First-principles data

Calculations on Ca4AuIn intermetallic (P21/m, monoclinic) with DFT (r2SCAN) yield a colour parameter L* of 82, an a* of -1, a CIE b* of 3 and a C* of 3. Calculations on a-In0.76Zn0.18Hf0.06O1.44 with r²SCAN+rVV10 (remark: a learned potential made the glass; this method failed its lab check; its conductivities tend to be low) yield a κAF(300 K) of 0.816 W m-1 K-1 and a thermal diffusivity coefficient at 300 K of 0.321 mm²/s. Calculations on Ca4Ag3Au intermetallic (P4/mmm, tetragonal) with DFT (r2SCAN) yield a bulk modulus B0 of 44 GPa. With DFT (r2SCAN), we obtain for YZrRuIr intermetallic (F-43m, cubic) a volume of 18.5 Å3/atom. Calculations on Na6(SO4)2IF (Fm-3m, cubic) with DFT (r2SCAN) yield a principal EFG component Vzz at the Na site of -0.48 ×10²¹ V/m², an asymmetry parameter of the electric field gradient at Na of 0.00, a modulus of the sodium nuclear quadrupole coupling e²Qq/h of 1.21 MHz, a max. NQR freq. (Na) of 0.604 MHz, a principal EFG component Vzz at the S site of 0.00 ×10²¹ V/m² and a principal EFG component Vzz at the I site of 0.00 ×10²¹ V/m². With DFT (r2SCAN), we obtain for Co4Sn5 intermetallic (P21/m, monoclinic) a dNN(Co–Sn) of 2.48 Å. Calculations on Ti4Cr2C3P3 (C2/c) with DFT (r2SCAN) yield a Ti 3d PDOS at EF (states/eV/Ti atom) of 0.70, a Cr 3d PDOS at EF (states/eV/Cr atom) of 0.81, a C 2p PDOS at EF (states/eV/C atom) of 0.052 and a P 3p PDOS at EF (states/eV/P atom) of 0.064. With anisotropic Eliashberg theory in r²SCAN, we obtain for Ti4MoN2 (titanium molybdenum nitride) (I4/mmm, tetragonal) (spin-orbit: if heavy) a superconducting transition temperature from anisotropic Eliashberg theory in r2SCAN, including any correction for spin-orbit coupling of 8.9 K.